- PtRhNiW (I-4m2, No. 119): DFT (r2SCAN) E$_{hull}$ 0.0 meV atom⁻¹, cohesive energy per atom 6.19 eV atom⁻¹, D(E$_F$) 0.55 per eV per atom, Sommerfeld parameter γ from the bare DOS at E$_F$ 5.20 mJ/(mol K²), calculated density 16.38 g/cm³, formation energy per atom including spin-orbit coupling -0.249 eV atom⁻¹
- Sr9Ni7O21 (R-3c): r2SCAN+U, quasi-harmonic to first order, at constant pressure, with the electrons' part, if any constant-pressure heat capacity C$_p$ at 300 K calculated with r2SCAN+U 740 J/(mol K)
- InAuMg$_3$ (Pm-3m, No. 221): DFT (r2SCAN) E$_{hull}$ 39 meV atom⁻¹, cohesive energy per atom 2.51 eV atom⁻¹, D(E$_F$) 0.28 per eV per atom, Sommerfeld parameter γ from the bare DOS at E$_F$ 3.25 mJ/(mol K²), calculated density 6.23 g/cm³, formation energy per atom including spin-orbit coupling -0.335 eV atom⁻¹
- AgNi$_9$V$_2$ (P4/mmm, No. 123): DFT (r2SCAN) E$_{hull}$ 77 meV atom⁻¹, cohesive energy per atom 4.58 eV atom⁻¹, D(E$_F$) 0.37 per eV per atom, Sommerfeld parameter γ from the bare DOS at E$_F$ 10.3 mJ/(mol K²), calculated density 9.08 g/cm³
- InAuSr$_4$ (Pnma, No. 62): DFT (r2SCAN) E$_{hull}$ 61 meV atom⁻¹, cohesive energy per atom 2.63 eV atom⁻¹, D(E$_F$) 0.67 per eV per atom, Sommerfeld parameter γ from the bare DOS at E$_F$ 9.48 mJ/(mol K²), calculated density 4.85 g/cm³, formation energy per atom including spin-orbit coupling -0.469 eV atom⁻¹
- MgAgSe$_2$ (P4/mmm, No. 123): DFT (r2SCAN) E$_{hull}$ 31 meV atom⁻¹, cohesive energy per atom 3.17 eV atom⁻¹, D(E$_F$) 0.29 per eV per atom, Sommerfeld parameter γ from the bare DOS at E$_F$ 2.76 mJ/(mol K²), calculated density 5.86 g/cm³
- CuBS2 (I-42d): PET-OMAD-S (machine-learned potential) isotropically averaged linear thermal expansion coefficient (TEC) at 300 K 7.118 ppm/K, average Grüneisen parameter at 300 K 1.106, C$_p$ at 300 K 78.44 J/(mol K), entropy at 298.15 K 81.60 J/(mol K)
- MnCuAgCl$_6$ (C2/c, No. 15): r2SCAN+U E$_{hull}$ 29 meV atom⁻¹, D(E$_F$) 0.11 per eV per atom, Sommerfeld parameter γ from the bare DOS at E$_F$ 2.25 mJ/(mol K²), calculated density 3.64 g/cm³
- Mo$_3$Ni$_2$O$_8$ (P6$_3$mc, No. 186): r2SCAN+U constant-volume heat capacity at 50 K 22 J/(mol K), constant-volume heat capacity at 100 K 78 J/(mol K), constant-volume heat capacity at 200 K 179 J/(mol K), constant-volume heat capacity at 298 K 237 J/(mol K), constant-volume heat capacity at 600 K 296 J/(mol K), constant-volume heat capacity at 1000 K 313 J/(mol K)
- ZrTi$_2$N$_3$ (I4/mmm, No. 139): DFT-PBEsol min. optical phonon freq. at Γ (imag. as negative) 188.2 1/cm, isotropically averaged linear thermal expansion coefficient (TEC) at 300 K 6.794 ppm/K, average Grüneisen parameter at 300 K 1.808, C$_p$ at 300 K 116.58 J/(mol K), entropy at 298.15 K 104.46 J/(mol K)
- Ag3Po2Cl2 (C2/m): r2SCAN+rVV10 E$_{hull}$ 69 meV atom⁻¹, cohesive energy per atom 2.75 eV atom⁻¹, D(E$_F$) 0.44 per eV per atom, Sommerfeld parameter γ from the bare DOS at E$_F$ 7.21 mJ/(mol K²), calculated density 7.59 g/cm³, formation energy per atom including spin-orbit coupling -0.318 eV atom⁻¹
- In$_2$RhBa$_6$ (P2$_1$/c, No. 14): DFT (r2SCAN) E$_{hull}$ 18 meV atom⁻¹, cohesive energy per atom 2.85 eV atom⁻¹, D(E$_F$) 0.46 per eV per atom, Sommerfeld parameter γ from the bare DOS at E$_F$ 9.63 mJ/(mol K²), calculated density 4.58 g/cm³
- TaPd2 (Cmcm): PBEsol+DMFT electronic specific heat coefficient 3.834 mJ/(mol K²)
- CoTa (P2$_1$/m, No. 11): PBEsol+DMFT electronic specific heat coefficient 2.368 mJ/(mol K²)
- SnScLa (P4/nmm, No. 129): DFT (r2SCAN) E$_{hull}$ 0.0 meV atom⁻¹, cohesive energy per atom 4.52 eV atom⁻¹, D(E$_F$) 0.61 per eV per atom, Sommerfeld parameter γ from the bare DOS at E$_F$ 4.29 mJ/(mol K²), calculated density 5.64 g/cm³, formation energy per atom including spin-orbit coupling -0.779 eV atom⁻¹
- SnGa$_5$La$_{12}$ (Immm, No. 71): DFT (r2SCAN) E$_{hull}$ 39 meV atom⁻¹, cohesive energy per atom 4.09 eV atom⁻¹, D(E$_F$) 0.82 per eV per atom, Sommerfeld parameter γ from the bare DOS at E$_F$ 34.7 mJ/(mol K²), calculated density 6.10 g/cm³, formation energy per atom including spin-orbit coupling -0.505 eV atom⁻¹
- Al$_2$Au$_4$ScCa (R-3m, No. 166): DFT (r2SCAN) E$_{hull}$ 84 meV atom⁻¹, cohesive energy per atom 4.05 eV atom⁻¹, D(E$_F$) 0.38 per eV per atom, Sommerfeld parameter γ from the bare DOS at E$_F$ 7.12 mJ/(mol K²), calculated density 10 g/cm³, formation energy per atom including spin-orbit coupling -0.696 eV atom⁻¹
- LaIr2Ga3 (Cmcm): DFT (r2SCAN) E$_{hull}$ 30 meV atom⁻¹, cohesive energy per atom 5.20 eV atom⁻¹, D(E$_F$) 0.43 per eV per atom, Sommerfeld parameter γ from the bare DOS at E$_F$ 6.12 mJ/(mol K²), calculated density 11.09 g/cm³, formation energy per atom including spin-orbit coupling -0.734 eV atom⁻¹
- half-Heusler PtHoSb: DFT (r2SCAN) phonon contribution to the entropy (T = 50 K) 16.5 J/(mol K), phonon contribution to the entropy (T = 100 K) 48.9 J/(mol K), phonon contribution to the entropy (T = 200 K) 94.5 J/(mol K), phonon contribution to the entropy (T = 298 K) 123.0 J/(mol K), phonon contribution to the entropy (T = 600 K) 174.6 J/(mol K), phonon contribution to the entropy (T = 1000 K) 212.7 J/(mol K)
- Zn$_9$HfMg$_2$ (R-3m, No. 166): DFT (r2SCAN) E$_{hull}$ 55 meV atom⁻¹, cohesive energy per atom 2.04 eV atom⁻¹, D(E$_F$) 0.35 per eV per atom, Sommerfeld parameter γ from the bare DOS at E$_F$ 9.7 mJ/(mol K²), calculated density 7.25 g/cm³, formation energy per atom including spin-orbit coupling -0.122 eV atom⁻¹
- Mg$_7$Li$_5$ (C2/m, No. 12): DFT (r2SCAN) E$_{hull}$ 7 meV atom⁻¹, cohesive energy per atom 1.70 eV atom⁻¹, D(E$_F$) 0.33 per eV per atom, Sommerfeld parameter γ from the bare DOS at E$_F$ 9.4 mJ/(mol K²), calculated density 1.36 g/cm³
- ZnCuIr$_2$ (C2/m, No. 12): DFT (r2SCAN) E$_{hull}$ 56 meV atom⁻¹, cohesive energy per atom 4.97 eV atom⁻¹, D(E$_F$) 0.86 per eV per atom, Sommerfeld parameter γ from the bare DOS at E$_F$ 8.08 mJ/(mol K²), calculated density 15.82 g/cm³, formation energy per atom including spin-orbit coupling -0.084 eV atom⁻¹
- CoYAs$_2$ (P4/nmm, No. 129): DFT (r2SCAN) E$_{hull}$ 130 meV atom⁻¹, cohesive energy per atom 4.53 eV atom⁻¹, D(E$_F$) 0.53 per eV per atom, Sommerfeld parameter γ from the bare DOS at E$_F$ 5.00 mJ/(mol K²), calculated density 6.80 g/cm³
- Cu$_2$SrSi$_2$ (I4/mmm, No. 139): DFT (r2SCAN) E$_{hull}$ 16 meV atom⁻¹, cohesive energy per atom 4.16 eV atom⁻¹, D(E$_F$) 0.31 per eV per atom, Sommerfeld parameter γ from the bare DOS at E$_F$ 3.60 mJ/(mol K²), calculated density 5.21 g/cm³
- Pt$_2$Ni$_6$LaCaB$_2$ (P6/mmm, No. 191): DFT (r2SCAN) E$_{hull}$ 74 meV atom⁻¹, cohesive energy per atom 5.29 eV atom⁻¹, D(E$_F$) 0.36 per eV per atom, Sommerfeld parameter γ from the bare DOS at E$_F$ 10.2 mJ/(mol K²), calculated density 9.69 g/cm³, formation energy per atom including spin-orbit coupling -0.481 eV atom⁻¹
- Co$_2$Sc$_3$Ge$_7$ (Cmmm, No. 65): DFT (r2SCAN) E$_{hull}$ 71 meV atom⁻¹, cohesive energy per atom 4.49 eV atom⁻¹, D(E$_F$) 0.50 per eV per atom, Sommerfeld parameter γ from the bare DOS at E$_F$ 14.0 mJ/(mol K²), calculated density 6.31 g/cm³
- Fe$_{61}$W$_5$B$_{34}$ metallic glass: DFT (r2SCAN) (remark: a learned potential made the glass) lattice vibrational entropy at 300 K 2.66 k_B per atom, E$_{ZPE}$ 57.4 meV atom⁻¹
- Rh5IrZn4 (P4/mmm): DFT (r2SCAN) E$_{hull}$ 53 meV atom⁻¹, cohesive energy per atom 4.32 eV atom⁻¹, D(E$_F$) 0.54 per eV per atom, Sommerfeld parameter γ from the bare DOS at E$_F$ 12.8 mJ/(mol K²), calculated density 11.98 g/cm³, formation energy per atom including spin-orbit coupling -0.305 eV atom⁻¹
- KTl2TcI8 (P2/m): r2SCAN+rVV10 E$_{hull}$ 63 meV atom⁻¹, cohesive energy per atom 2.56 eV atom⁻¹, D(E$_F$) 0.55 per eV per atom, Sommerfeld parameter γ from the bare DOS at E$_F$ 15.6 mJ/(mol K²), calculated density 5.46 g/cm³, formation energy per atom including spin-orbit coupling -0.540 eV atom⁻¹
- AuMgSb (F-43m, No. 216): DFT-PBEsol isotropically averaged linear thermal expansion coefficient (TEC) at 300 K 14.08 ppm/K, average Grüneisen parameter at 300 K 1.893, C$_p$ at 300 K 73.92 J/(mol K), entropy at 298.15 K 118.83 J/(mol K)
- CoFe$_2$Nb$_3$Ti$_6$ (Cmmm, No. 65): PBEsol+DMFT electronic specific heat coefficient 35.94 mJ/(mol K²)
- V$_2$TiEuO$_8$ (C2, No. 5): DFT (r2SCAN) E$_{hull}$ 23 meV atom⁻¹, cohesive energy per atom 6.20 eV atom⁻¹, D(E$_F$) 0.52 per eV per atom, Sommerfeld parameter γ from the bare DOS at E$_F$ 14.6 mJ/(mol K²), calculated density 4.26 g/cm³